According to DFT-r2SCAN, MnPt6Al (P4/mmm) has a μ_0M_s of 0.46 T and a spin polarization at the Fermi level of 18 %. According to r2SCAN+rVV10, BaRhS2 (Cmcm) has a μ_0M_s of 0.040 T and a spin polarization at the Fermi level of -52 %. At the DFT-r2SCAN level, MnCo2 (Cmcm) shows a μ_0M_s of 2.33 T and a spin polarization at the Fermi level of -34 %. According to r2SCAN+U, Fr2LiCeI6 (Fm-3m) has a μ_0M_s of 0.025 T. According to r2SCAN+rVV10, Li3AmTe3 (R-3) has a μ_0M_s of 0.35 T and a spin polarization at the Fermi level of 100 %. According to DFT-r2SCAN, MoCrMn (Imma) has a μ_0M_s of 0.47 T and a spin polarization at the Fermi level of -9 %. According to DFT-r2SCAN, BaRu3O12 (R3c) has a μ_0M_s of 0.066 T and a spin polarization at the Fermi level of 100 %. At the r2SCAN+U level, LuCuB5O10 (Ibam) shows a μ_0M_s of 0.071 T. At the r2SCAN+U level, Fe-langasite Sr3Fe3TaSi2O14 shows a μ_0M_s of 0.19 T. According to DFT-r2SCAN, Fe4CoAl2 (R-3m) has a μ_0M_s of 1.50 T and a spin polarization at the Fermi level of -32 %. According to DFT-r2SCAN, CaNpTiO6 (P-31c) has a μ_0M_s of 0.095 T. At the DFT-r2SCAN level, Ce3Pu2TaN6 (C2/m) shows a μ_0M_s of 0.019 T and a spin polarization at the Fermi level of -2 %. At the DFT-r2SCAN level, La5Sn3S (P63/mcm) shows a μ_0M_s of 0.037 T and a spin polarization at the Fermi level of 53 %. At the DFT-r2SCAN level, CeAg2UO2Te2 (P4mm) shows a μ_0M_s of 0.27 T. At the r2SCAN+rVV10 level, Cs2MnNbSe4 (Fddd) shows a μ_0M_s of 0.17 T. According to r2SCAN+U, CsK2VF6 (P21/c) has a μ_0M_s of 0.13 T. At the r2SCAN+rVV10 level, Ba9Sb3N2 (P-3m1) shows a μ_0M_s of 0.025 T and a spin polarization at the Fermi level of 4 %. According to DFT-r2SCAN, K2IrTa3O12 (R-3m) has a μ_0M_s of 0.084 T and a spin polarization at the Fermi level of 100 %. According to r2SCAN+rVV10, C26H26Br2CuN6O2S2 (P-1) has a μ_0M_s of 0.018 T. At the DFT-r2SCAN level, Fe3Ni4Ga (I4/mmm) shows a μ_0M_s of 1.43 T and a spin polarization at the Fermi level of -40 %. At the DFT-r2SCAN level, LaFe2Ge2 (I4/mmm) shows a μ_0M_s of 0.69 T and a spin polarization at the Fermi level of -41 %. According to DFT-r2SCAN, Pd4Ag (R-3m) has a μ_0M_s of 0.19 T and a spin polarization at the Fermi level of -70 %. At the DFT-r2SCAN level, K4PuF10 (I4/m) shows a μ_0M_s of 0.032 T and a spin polarization at the Fermi level of -18 %. According to r2SCAN+U, Li2Mg3MnO6 (C2/m) has a μ_0M_s of 0.33 T.